Simulation summary

[r2SCAN] ZnHg₅Se₅Te in P3, trigonal: unit cell volume = 351.8 Å³, number of atoms in the cell = 12
[r2SCAN+U] CrLi₄SbO₆ in C2, monoclinic: unit cell volume = 219.6 Å³, number of formula units Z = 2, volume per atom = 9.150 Å³
[PBEsol] U4Te3O4 in I4/mmm: unit cell volume = 415.5 Å³, number of formula units Z = 2
[r2SCAN] LaFe2Ga in P63/mmc (remark: doubtful): unit cell volume = 158.8 Å³, number of formula units Z = 2
[r2SCAN] Pd2CoNi in C2/m: unit cell volume (8 atoms) = 105.5 Å³
[r2SCAN] Al₂Ca₃As₄ in C2/c, monoclinic: unit cell volume (Z = 4) = 870.8 Å³, volume per atom = 24.19 Å³
[r2SCAN] Sn₂Al₃PtCa₃ in P-62m, hexagonal: unit cell volume (9 atoms) = 202.5 Å³
[LDA] bcc elemental sodium: unit cell volume = 66.74 Å³, number of atoms in the cell = 2
[r2SCAN+rVV10] CuCe₂BaSe₅ in I4/mcm, tetragonal: unit cell volume = 905.0 Å³, number of atoms in the cell = 36, volume per atom = 25.14 Å³
[PBE] bcc columbium: unit cell volume = 36.24 Å³, number of atoms in the cell = 2
[r2SCAN] NbP (niobium monophosphide) in P-6m2, hexagonal: unit cell volume (Z = 1) = 32.03 Å³
[WC] cubic boron monophosphide: unit cell volume (8 atoms) = 92.51 Å³